Calculated properties

rhombohedral LiSn2As2 [R-3m] / AM05 / longitudinal sound velocity: 3.37 km/s / shear-wave speed: 1.88 km/s / Debye temp.: 214 K
zinc-blende CdS [F-43m] / r2SCAN+D3 / longitudinal sound velocity: 4.20 km/s / shear-wave speed: 1.85 km/s / Debye temp.: 210 K; vs expt.: CdS (P63mc): Debye temperature 216 K (calorimetric, low-temperature limit, T = 0; Mn impurity present); CdS (hexagonal, class 6mm, P63mc): transverse speed of sound 1800 m/s, or 1.8 km/s (piezoelectrically stiffened shear mode v4D); CdS (hexagonal, point group 6mm, P63mc): longitudinal speed of sound 4500 m/s (single crystal, extensional mode)
tetragonal NaAlGe [P4/nmm] / SCAN / longitudinal sound velocity: 4.80 km/s / shear-wave speed: 2.75 km/s / Debye temp.: 328 K
CrB-type NbB / vdW-DF3-opt2 / longitudinal sound velocity: 8.46 km/s / shear-wave speed: 5.18 km/s / Debye temp.: 756 K; vs expt.: Debye temperature 566 K (0 K)
rock-salt NaF / r2SCAN+D3 / longitudinal sound velocity: 6.05 km/s / shear-wave speed: 3.56 km/s / Debye temp.: 511 K; vs expt.: longitudinal speed of sound 5.663 km/s (NaCl structure, polycrystal, derived from elastic constants and density, VRH average), transverse speed of sound 3.323 km/s (NaCl structure, polycrystal, derived from elastic constants and density, VRH average), Debye temperature 492 K (cubic, single crystal)
kagome Fe3Sn2 / r2SCAN+D3 / longitudinal sound velocity: 4.33 km/s / shear-wave speed: 2.44 km/s / Debye temp.: 316 K